orthorhombic Dy3GaO6 (#36) by r2SCAN -> volume of the conventional unit cell (40 atoms) 527.6 Å³
hexagonal BaAsSi (#187) by AM05 -> volume of the conventional unit cell 79.96 Å³, number of atoms in the cell 3
cubic MgMnCr4Se8 (#216) by HSE06 -> volume of the conventional unit cell 1224 Å³, number of formula units Z 4, volume per atom 21.86 Å³
CuGePO (R3m) by PBEsol -> volume of the conventional unit cell (hexagonal axes, Z = 3) 185.7 Å³
tetragonal Ta2Te (#123) by r2SCAN+rVV10 -> volume of the conventional unit cell 259.3 Å³, number of formula units Z 4
tetragonal thulium nickel borocarbide (#139) by PBE+D3 -> volume of the conventional unit cell 124.9 Å³, number of atoms in the cell 12
rhombohedral Ga5InN6 (#146) by PBEsol -> volume of the conventional unit cell (hexagonal axes) 431.4 Å³, number of atoms in the cell 36, volume per atom 11.98 Å³
trigonal V6N (#162) by optB88-vdW -> volume of the conventional unit cell (7 atoms) 87.12 Å³